Simulation summary

Within perturbation theory (r2SCAN), Zn3TeS2 (Cc) is found to have a high-frequency dielectric constant ε∞ used in the AMSET calculation of 6.3.

Within perturbation theory (r2SCAN), Mg2CdS3 (Cmc21) (temperature: 600, bands: hse06, carriers: electrons, doping: 19) is found to have a high-frequency dielectric constant ε∞ used in the AMSET calculation of 4.2.